- Zr₄Cu₃As₈ (P-42m): r²SCAN unit cell volume (Z = 1) 266.4 Å³
- MoCu₂B₄ (Immm): PET-OMat-S (machine-learned potential) unit cell volume (Z = 2) 125.4 Å³
- Ti3Al (P63/mmc): PET-OMAD-S (machine-learned potential) unit cell volume 129.0 Å³, number of formula units Z 2
- InAlPAs (Pm): PBEsol unit cell volume (12 atoms) 288.0 Å³
- PbAl2O4 (Ama2): r2SCAN+rVV10 unit cell volume (Z = 4) 392.6 Å³, volume per atom 14.02 Å³
- TaVS₅ (Pmm2): PET-MAD-S 1.6 (machine-learned potential) unit cell volume 388.3 Å³, number of formula units Z 2, volume per atom 27.73 Å³
- WTa3Se2Te6 (P3m1): rev-vdW-DF2 unit cell volume 306.2 Å³, number of atoms in the cell 12
- SrCaTi₄O₁₀ (P1): PBEsol unit cell volume 206.0 Å³, number of formula units Z 1
- Hf₂CTe (P6₃/mmc): PBEsol unit cell volume (Z = 2) 136.3 Å³
- Al₄PN₃ (Cm): PBEsol unit cell volume (Z = 2) 201.6 Å³
- HfS2 (R-3m): rVV10 unit cell volume (hexagonal axes) 209.1 Å³, number of atoms in the cell 9
- Sc₂SeS₂ (Immm): r²SCAN unit cell volume 228.2 Å³, number of formula units Z 2
- Si₂CN₄ (Aea2): PBE unit cell volume 379.1 Å³, number of atoms in the cell 28
- Sc2CoIn8 (P4/mmm): MACE-MPA-0 (machine-learned potential) unit cell volume (11 atoms) 245.2 Å³
- CsBe₄P₃ (P4/mmm): revTPSS unit cell volume (Z = 1) 135.2 Å³
- ScTlS₂ (P6₃/mmc): LDA unit cell volume 172.0 Å³, number of formula units Z 2, volume per atom 21.50 Å³